{"compound": "γ''-Ni3Nb", "space_group": "I4/mmm", "method": "r2SCAN", "cell volume (8 atoms) [Å³]": 96.40}
{"compound": "CuK2I", "space_group": "Cmcm", "method": "PBEsol", "unit cell volume [Å³]": 611.1, "number of formula units Z": 4}
{"compound": "Pt3Nb", "space_group": "P21/m", "method": "r²SCAN+D3", "volume of the unit cell (Z = 4) [Å³]": 246.9}
{"compound": "Al9Mo2Ti", "space_group": "Fmmm", "method": "EAM (force field)", "remark": "doubtful: it relaxed to a cell whose proportions differ from the given one's by over 8%", "cell volume (Z = 4) [Å³]": 815.2, "volume per atom [Å³]": 16.98}
{"compound": "SnWTa2Se8", "space_group": "P3m1", "method": "rVV10", "volume of the conventional unit cell [Å³]": 281.5, "number of formula units Z": 1}
{"compound": "LaGaOSe2", "space_group": "Aem2", "method": "HSE06", "unit cell volume [Å³]": 433.3, "number of formula units Z": 4}
{"compound": "RhCo2YB2", "space_group": "Cmmm", "method": "r2SCAN", "volume of the conventional unit cell (Z = 2) [Å³]": 138.5}
{"compound": "A15 V3As", "method": "SevenNet-0 (machine-learned potential)", "cell volume V [Å³]": 107.4, "number of atoms in the cell": 8}